DFT results

When TiV2C2 (Immm) is calculated with PBEsol, the conventional cell volume is 108.3 Å³ and the number of formula units Z is 2.

When tetragonal Ag$_{2}$CdSnSe$_{4}$ (I$\bar{4}$2m, no. 121) is calculated with optB86b-vdW, the unit cell volume (Z = 2) is 449.1 Å³.

When Ta2Nb2AsP3 (Cm) is calculated with HSE06, the unit cell volume is 256.1 Å³, the number of formula units Z is 2 and the volume per atom is 16.01 Å³.

We ran PBEsol on tetragonal Ag$_{2}$HgGeTe$_{4}$ (I$\bar{4}$2m, no. 121) and found that its volume of the unit cell is 500.1 Å³, its number of formula units Z is 2 and its volume per atom is 31.26 Å³.

We ran r2SCAN on orthorhombic CaMg$_{5}$Ag$_{6}$ (Immm, no. 71) and found that its unit cell volume (Z = 2) is 461.5 Å³ and its volume per atom is 19.23 Å³.

When orthorhombic ScMg$_{2}$ (Cmcm, no. 63) is calculated with HSE06, the cell volume (Z = 4) is 276.8 Å³.

We ran PET-OMAD-S (machine-learned potential) on cubic Nb$_{3}$Mo$_{5}$ (Im$\bar{3}$m, no. 229) and found that its unit-cell volume (Z = 2) is 256.7 Å³.

We ran PBEsol on monoclinic HgZn$_{2}$Te$_{3}$ (Cc, no. 9) and found that its volume of the conventional unit cell is 714.2 Å³ and its number of formula units Z is 4.

When trigonal Hf$_{20}$Ag$_{3}$BeSn$_{12}$ (P$\bar{3}$1m, no. 162) is calculated with r2SCAN, the cell volume V is 745.6 Å³ and the number of formula units Z is 1.

We ran PBEsol on rhombohedral MgInGaO$_{4}$ (R3m, no. 160) and found that its unit cell volume (hexagonal axes) is 245.0 Å³ and its number of formula units Z is 3.

When monoclinic In$_{2}$AlGaN$_{4}$ (Pm, no. 6) is calculated with SevenNet-0 (machine-learned potential), the cell volume (8 atoms) is 107.5 Å³.

When tetragonal SrMn$_{2}$GaGe (I4mm, no. 107) is calculated with r2SCAN, the unit cell volume (10 atoms) is 205.7 Å³.

We ran MACE-MPA-0 (machine-learned potential) on hexagonal TiMo$_{3}$N$_{4}$ (P$\bar{6}$m2, no. 187) and found that its unit-cell volume is 79.45 Å³ and its number of atoms in the cell is 8.

We ran PBEsol on hexagonal LaYBr$_{6}$ (P$\bar{6}$, no. 174) and found that its conventional cell volume (8 atoms) is 231.6 Å³ and its volume per atom is 28.95 Å³.

We ran r2SCAN on Y3O3SCl (R-3m) and found that its volume of the conventional unit cell (hexagonal axes) is 852.5 Å³ and its number of atoms in the cell is 48.

When CdZn3Se4 (P-4m2) is calculated with PET-OMat-S (machine-learned potential), the unit cell volume (8 atoms) is 200.7 Å³.